First-principles data

With r2SCAN+SOC, we obtain for electrons in ScCuSi [Pnma] (remark: The undoped crystal's own electrons and holes change the coefficient by 10 μV/K or more up to 10²¹ per cm³ at 300 K, up to 10²¹ at 600 K and up to 10²¹ at 900 K, and the second set's often at heavier doping and lower temperature too. Those values, of which some even have their sign reversed, hang on the overlap, and on giving electrons and holes the same relaxation time. r2SCAN can close a real gap. HSE06 gives these bands no gap) a peak relaxation-time-normalized power factor at 300 K of 0.0068 ×10¹⁰ W/(m K² s), a peak relaxation-time-normalized power factor at 600 K of 0.47 ×10¹⁰ W/(m K² s) and a peak relaxation-time-normalized power factor at 900 K of 0.90 ×10¹⁰ W/(m K² s).

Calculations on holes in the valence band of Ba2NCl [R-3m] with r2SCAN+SOC (remark: The undoped crystal's own electrons and holes change the coefficient by 10 μV/K or more up to 10¹⁸ per cm³ at 900 K, and the second set's often at heavier doping and lower temperature too. Those values hang on the gap, and on giving electrons and holes the same relaxation time. r2SCAN usually makes a gap too narrow. HSE06 gives these bands a gap of 1.88 eV) yield a peak relaxation-time-normalized power factor at 300 K of 19 ×10¹⁰ W/(m K² s), a peak relaxation-time-normalized power factor at 600 K of 30 ×10¹⁰ W/(m K² s) and a peak relaxation-time-normalized power factor at 900 K of 35 ×10¹⁰ W/(m K² s).

Calculations on holes in the valence band of ScInS2 [R3m] with HSE06+SOC yield a peak relaxation-time-normalized power factor at 300 K of 3.5 ×10¹⁰ W/(m K² s), a peak relaxation-time-normalized power factor at 600 K of 9.2 ×10¹⁰ W/(m K² s) and a peak relaxation-time-normalized power factor at 900 K of 16 ×10¹⁰ W/(m K² s).

Calculations on holes in grumiplucite (Bi2HgS4) [C2/m] with r2SCAN+SOC (remark: The undoped crystal's own electrons and holes change the coefficient by 10 μV/K or more up to 10¹⁸ per cm³ at 900 K, and the second set's often at heavier doping and lower temperature too. Those values hang on the gap, and on giving electrons and holes the same relaxation time. r2SCAN usually makes a gap too narrow. HSE06 gives these bands a gap of 1.35 eV) yield a peak relaxation-time-normalized power factor at 300 K of 11 ×10¹⁰ W/(m K² s), a peak relaxation-time-normalized power factor at 600 K of 26 ×10¹⁰ W/(m K² s) and a peak relaxation-time-normalized power factor at 900 K of 37 ×10¹⁰ W/(m K² s).

Calculations on holes in the valence band of Sr6Te3SeS2 [C2/m] with HSE06+SOC yield a peak relaxation-time-normalized power factor at 300 K of 2.8 ×10¹⁰ W/(m K² s), a peak relaxation-time-normalized power factor at 600 K of 9.2 ×10¹⁰ W/(m K² s) and a peak relaxation-time-normalized power factor at 900 K of 18 ×10¹⁰ W/(m K² s).

With HSE06+SOC, we obtain for holes in the valence band of Y2TiMoO8 [I-4] a peak relaxation-time-normalized power factor at 300 K of 21 ×10¹⁰ W/(m K² s), a peak relaxation-time-normalized power factor at 600 K of 31 ×10¹⁰ W/(m K² s) and a peak relaxation-time-normalized power factor at 900 K of 31 ×10¹⁰ W/(m K² s).

Calculations on mobile electrons in half-Heusler TiIrSb with r2SCAN+SOC (remark: The undoped crystal's own electrons and holes change the coefficient by 10 μV/K or more up to 10¹⁹ per cm³ at 900 K, and the second set's often at heavier doping and lower temperature too. Those values hang on the gap, and on giving electrons and holes the same relaxation time. HSE06 gives these bands a gap of 1.59 eV) yield a peak relaxation-time-normalized power factor at 300 K of 16 ×10¹⁰ W/(m K² s), a peak relaxation-time-normalized power factor at 600 K of 51 ×10¹⁰ W/(m K² s) and a peak relaxation-time-normalized power factor at 900 K of 78 ×10¹⁰ W/(m K² s).

With r2SCAN+SOC, we obtain for electrons in NaSb [P21/c] (remark: The undoped crystal's own electrons and holes change the coefficient by 10 μV/K or more up to 10¹⁸ per cm³ at 600 K and up to 10¹⁹ at 900 K, and the second set's often at heavier doping and lower temperature too. Those values hang on the gap, and on giving electrons and holes the same relaxation time. r2SCAN usually makes a gap too narrow. HSE06 gives these bands a gap of 0.89 eV) a peak relaxation-time-normalized power factor at 300 K of 5.0 ×10¹⁰ W/(m K² s), a peak relaxation-time-normalized power factor at 600 K of 16 ×10¹⁰ W/(m K² s) and a peak relaxation-time-normalized power factor at 900 K of 28 ×10¹⁰ W/(m K² s).

Calculations on electrons in Lu2Ti2O7 [C2/m] with HSE06+SOC (remark: The electrons are so heavy that they may hop rather than move in bands, which the calculation assumes) yield a peak relaxation-time-normalized power factor at 300 K of 14 ×10¹⁰ W/(m K² s), a peak relaxation-time-normalized power factor at 600 K of 14 ×10¹⁰ W/(m K² s) and a peak relaxation-time-normalized power factor at 900 K of 12 ×10¹⁰ W/(m K² s).

With HSE06+SOC, we obtain for mobile electrons in CaBiO3 [P2_1/c] a peak relaxation-time-normalized power factor at 300 K of 7.6 ×10¹⁰ W/(m K² s), a peak relaxation-time-normalized power factor at 600 K of 25 ×10¹⁰ W/(m K² s) and a peak relaxation-time-normalized power factor at 900 K of 45 ×10¹⁰ W/(m K² s).

With r2SCAN+SOC, we obtain for mobile electrons in Ba3P2S8 [P-3m1] a max. power factor/τ (Seebeck magnitude ≥ 100 μV/K, T = 300 K) of 3.4 ×10¹⁰ W/(m K² s).

With r2SCAN+SOC, we obtain for mobile electrons in AgAsS [Pnma] (remark: The undoped crystal's own electrons and holes change the coefficient by 10 μV/K or more up to 10¹⁹ per cm³ at 300 K, up to 10¹⁹ at 600 K and up to 10²⁰ at 900 K, and the second set's often at heavier doping and lower temperature too. Those values hang on the gap, and on giving electrons and holes the same relaxation time. r2SCAN usually makes a gap too narrow. HSE06 gives these bands a gap of 0.60 eV) a peak relaxation-time-normalized power factor at 300 K of 12 ×10¹⁰ W/(m K² s), a peak relaxation-time-normalized power factor at 600 K of 34 ×10¹⁰ W/(m K² s) and a peak relaxation-time-normalized power factor at 900 K of 52 ×10¹⁰ W/(m K² s).